Calculated properties

r²SCAN+rVV10 gives amorphous Ta54Ti36Hf10 oxide (remark: a learned potential made the glass; this method failed its lab check; its conductivities tend to be low) a harmonic Allen-Feldman heat conductivity at 300 K of 0.784 W/m-K and a 300 K thermal diffusivity of 0.330 mm²/s.
r²SCAN+rVV10 gives amorphous Bi50Zr50 oxide (remark: a learned potential made the glass; the cells have voids; this method failed its lab check; its conductivities tend to be low) a harmonic Allen-Feldman heat conductivity at 300 K of 0.662 W/m-K and a 300 K thermal diffusivity of 0.302 mm²/s.
r²SCAN+rVV10 predicts that melt-quenched amorphous antimony-tellurium-selenium-sulfur (24 at.% Sb, 28 at.% Te, 28 at.% Se and 20 at.% S) (remark: a learned potential made the glass; this method failed its lab check; its conductivities tend to be low) has a harmonic Allen-Feldman heat conductivity at 300 K of 0.147 W/m-K and a 300 K thermal diffusivity of 0.115 mm²/s.
r²SCAN+rVV10 gives melt-quenched amorphous germanium-tellurium-selenium (13 at.% Ge, 37 at.% Te and 50 at.% Se) (remark: a learned potential made the glass; this method failed its lab check; its conductivities tend to be low) a harmonic Allen-Feldman heat conductivity at 300 K of 0.130 W/m-K and a 300 K thermal diffusivity of 0.107 mm²/s.
r²SCAN+rVV10 predicts that melt-quenched amorphous Si₃₀.₇Ge₂.₇O₆₆.₇ (remark: a learned potential made the glass; the cells have voids; this method failed its lab check; its conductivities tend to be low) has a harmonic Allen-Feldman heat conductivity at 300 K of 0.882 W/m-K and a 300 K thermal diffusivity of 0.536 mm²/s.
r²SCAN+rVV10 gives amorphous Hf52Ba32Al16 oxide (remark: a learned potential made the glass; this method failed its lab check; its conductivities tend to be low) a harmonic Allen-Feldman heat conductivity at 300 K of 0.571 W/m-K and a 300 K thermal diffusivity of 0.275 mm²/s.
r²SCAN+rVV10 predicts that amorphous Al67La33 oxide (remark: a learned potential made the glass; this method failed its lab check; its conductivities tend to be low) has a harmonic Allen-Feldman heat conductivity at 300 K of 0.888 W/m-K and a 300 K thermal diffusivity of 0.398 mm²/s.
r²SCAN+rVV10 predicts that amorphous Ta59Nb22Zr10Ga9 oxide (remark: a learned potential made the glass; this method failed its lab check; its conductivities tend to be low) has a harmonic Allen-Feldman heat conductivity at 300 K of 0.711 W/m-K and a 300 K thermal diffusivity of 0.324 mm²/s.
r²SCAN+rVV10 predicts that melt-quenched amorphous B₂₆Al₁₄O₆₀ (remark: a learned potential made the glass; this method failed its lab check; its conductivities tend to be low) has a harmonic Allen-Feldman heat conductivity at 300 K of 0.732 W/m-K and a 300 K thermal diffusivity of 0.386 mm²/s.
r²SCAN+rVV10 predicts that melt-quenched amorphous gallium-selenium (16 at.% Ga and 84 at.% Se) (remark: a learned potential made the glass; this method failed its lab check; its conductivities tend to be low) has a harmonic Allen-Feldman heat conductivity at 300 K of 0.148 W/m-K and a 300 K thermal diffusivity of 0.109 mm²/s.
r²SCAN+rVV10 predicts that amorphous Ca40Si38Al22 oxynitride with 33% N (remark: a learned potential made the glass; this method failed its lab check; its conductivities tend to be low) has a harmonic Allen-Feldman heat conductivity at 300 K of 0.933 W/m-K and a 300 K thermal diffusivity of 0.440 mm²/s.
r²SCAN+rVV10 gives melt-quenched amorphous ZTO (Zn:Sn = 78:22) (remark: a learned potential made the glass; this method failed its lab check; its conductivities tend to be low) a harmonic Allen-Feldman heat conductivity at 300 K of 0.823 W/m-K and a 300 K thermal diffusivity of 0.301 mm²/s.